Simulation summary

Calculations on Pd3In [Pmmn] with r²SCAN yield a unit cell volume of 127.9 Å³, a number of formula units Z of 2 and a volume per atom of 15.99 Å³.
With HISS, we obtain for Au$_2$BaMgSn [I-4m2, no. 119] a volume of the conventional unit cell of 256.3 Å³ and a number of formula units Z of 2.
Calculations on IrPtTi$_2$ [P4/mmm, no. 123] with r²SCAN yield a cell volume V of 60.64 Å³ and a number of atoms in the cell of 4.
With AM05, we obtain for Ge$_3$S$_2$Sn$_3$Te$_4$ [Cm, no. 8] a volume of the unit cell (24 atoms) of 639.3 Å³.